Simulation summary

crystal; space group; theory; electric field gradient V_zz at Sr [×10²¹ V/m²]; quadrupole asymmetry parameter for strontium; unsigned quadrupole coupling constant (QCC) of Sr [MHz]; frequency of the uppermost Sr NQR line [MHz]; electric field gradient V_zz at Mg [×10²¹ V/m²]; quadrupole asymmetry parameter for magnesium
ZnPtMg₂Sr; I4mm; r²SCAN; 4.85; 0.00; 35.8; 5.96; -1.08; 0.67